Computed values

When Bi2CoO6 (P42/mnm) is calculated with HSE06 hybrid DFT, the sizes of the largest moments within atomic spheres (Co) is 2.63 μB.
When CsMnMo2O8 (C2/m) is calculated with HSE06 hybrid DFT, the sizes of the largest moments within atomic spheres (Mn) is 3.33 μB.
When CeAc2CrO6 (Fm-3m) is calculated with HSE06 hybrid DFT, the sizes of the largest moments within atomic spheres (Cr) is 2.38 μB and the sizes of the largest moments within atomic spheres (Ce) is 0.87 μB.
When RaNiF4 (Cmc21) is calculated with HSE06 hybrid DFT, the sizes of the largest moments within atomic spheres (Ni) is 1.73 μB.
We ran HSE06 hybrid DFT on CePaN2Te (I4mm) and found that its sizes of the largest moments within atomic spheres (Ce) is 0.92 μB.
We ran HSE06 hybrid DFT on K3LiMn2Br9 (P-3m1) and found that its sizes of the largest moments within atomic spheres (Mn) is 4.30 μB.
We ran HSE06 hybrid DFT on PbCo2(HPO4)(PO4)(OH)·H2O (P21/m) and found that its sizes of the largest moments within atomic spheres (Co) is 2.64 μB.
When Na2AgRhO4 (P2/m) is calculated with HSE06 hybrid DFT, the sizes of the largest moments within atomic spheres (Rh) is 0.46 μB, the sizes of the largest moments within atomic spheres (Ag) is 0.34 μB and the sizes of the largest moments within atomic spheres (O) is 0.21 μB.
We ran HSE06 hybrid DFT on Rb3CaNp2O9 (P-3m1) and found that its sizes of the largest moments within atomic spheres (Np) is 0.99 μB.
When Na3OsO5 (P3121) is calculated with HSE06 hybrid DFT, the sizes of the largest moments within atomic spheres (Os) is 0.37 μB.
We ran HSE06 hybrid DFT on Na6InF12 (R-3) and found that its sizes of the largest moments within atomic spheres (F) is 0.49 μB.
We ran HSE06 hybrid DFT on Ac2NbVO6 (R-3) and found that its sizes of the largest moments within atomic spheres (V) is 2.12 μB and its sizes of the largest moments within atomic spheres (Nb) is 0.39 μB.
We ran HSE06 hybrid DFT on CsMgPdF6 (Imma) and found that its sizes of the largest moments within atomic spheres (Pd) is 0.60 μB.
We ran HSE06 hybrid DFT on RbTl4Np3O12 (Im-3m) and found that its sizes of the largest moments within atomic spheres (Np) is 0.86 μB.
We ran HSE06 hybrid DFT on C20H12CuN2O4 (P21/c) and found that its sizes of the largest moments within atomic spheres (Cu) is 0.71 μB.
When MgMn6Nb4O18 (P3) is calculated with HSE06 hybrid DFT, the sizes of the largest moments within atomic spheres (Mn) is 4.22 μB.